Computed values

Within LAK, HfTi$_2$FeOs$_2$Al$_6$ in Imm2 (remark: doubtful: it includes the strain energy of another functional's geometry) is found to have an enthalpy of formation of -0.44 eV atom⁻¹.
MgZn$_3$O$_4$ in Pmn2$_1$ was studied in r²SCAN+rVV10, where its crystal density equals 5.03 g cm⁻³, its E$_{hull}$ (compound itself excluded from the hull) equals 31 meV/atom and its crystal binding energy relative to isolated atoms equals 4.24 eV atom⁻¹.
Within HSE06+D3(BJ), TaZrS$_3$Te in P3m1 (cell parameters taken from TaMoS$_3$Te) is found to have a calculated E$_g$ of 0.00 eV.
Within DFT (r2SCAN), Ge$_2$ON$_2$ in Imm2 (at 600 kelvin) is found to have a lattice thermal conductivity along the a axis within a single 100 nm grain of 23 W/mK, a lattice thermal conductivity along the b axis within a single 100 nm grain of 13 W/mK and a lattice thermal conductivity κ$_L$ of an individual 100 nm crystallite along the c axis of 12 W/mK.
The (010) surface plane of La$_2$S$_3$ in C2/m (18.9 Å thin film) was studied in DFT (PBEsol), where its surface ionisation energy equals 4.95 eV.
Within HSE06+SOC, conduction electrons in CdSb$_2$O$_6$ in P$\bar{3}$1m is found to have a Seebeck coefficient S at T = 900 K and doping concentration 1e+18 cm⁻³ of -471 uV/K, a Seebeck coefficient S at T = 900 K and doping concentration 1e+19 cm⁻³ of -276 uV/K and a Seebeck coefficient S at T = 900 K and doping concentration 1e+20 cm⁻³ of -109 uV/K.
Within DFT (r2SCAN), Zr$_2$NiAs$_2$ in P6$_3$/mmc is found to have a dimensionless electron–phonon coupling (EPC) strength λ of 0.18, a proportion of the total e-ph coupling strength λ carried by the three lowest-lying branches of 27 %, a SC transition temperature (Tc) of 0.00 K, a superconducting critical temperature T$_c$ (anisotropic calculation) of 0.00 K, a γ (with electron-phonon mass enhancement) of 2.2 mJ/(K² mol of formula units) and a total DOS at the Fermi level (both spins) of 0.16 per eV per atom.
Within DFT (r2SCAN), CaIr2O5 in Cmcm is found to have a cell volume per atom of 11.9 Å3/atom.
Mg$_3$BiSb in P3m1 was studied in r²SCAN+rVV10 and r²SCAN (remark: signs depend on the cell's orientation), where its piezo constant e15 equals -0.07 C m⁻², its piezo constant e22 equals 0.10 C m⁻², its piezo constant e31 equals -0.04 C m⁻² and its piezo constant e33 equals -0.03 C m⁻².
Within hybrid DFT (HSE06), a Ti–vacancy defect pair (TiHf–VSi) in hafnon (HfSiO$_4$) (remark: the host may rearrange around Ti_Hf–v_Si(+1); a lower state of Ti_Hf–v_Si(+1) may be missing; Ti_Hf–v_Si can rearrange into a lower defect; shallow levels aren't counted) is found to have a highest thermodynamically stable charge state of 1 e.
Within r²SCAN+rVV10 with HSE06 band edges, Zn on Ag's site in AgZn2AlTe4 in I-42m (in the growth that favours it most) (remark: further charges may be stable) is found to have a defect formation energy of the +1 charge state for E$_F$ at the valence band edge of -0.52 eV and a defect formation energy of the -1 charge state for E$_F$ at the valence band edge of 3.50 eV.
Within r²SCAN+rVV10, Cs$_2$YCuI$_6$ in C2/m is found to have a formation energy relative to the convex hull of 57 meV/atom, a crystal binding energy relative to isolated atoms of 3.26 eV atom⁻¹, a crystal density of 4.81 g cm⁻³ and a formation energy E$_f$ calculated with spin–orbit coupling (SOC) of -1.365 eV atom⁻¹.
MgTi2B6 in P6/mmm was studied in PET-MAD-S 1.6 (machine-learned potential), where its bulk modulus equals 167 GPa.
CsFe$_2$SbP in Cmcm was studied in WC, where its magnetic moment equals 0.27 Bohr magnetons per atom.
GaAl$_4$PSb$_4$ in R3m was studied in optB88-vdW, where its calculated min. direct gap equals 0.156 eV.
Within r²SCAN with hybrid band edges, the Dy$_{0.9}$Si$_{0.1}$O$_{1.55}$/GaN interface (remark: a learned potential made the glass; 4f levels left out) is found to have a valence band offset (VBO, barrier for holes) of 1.086 eV.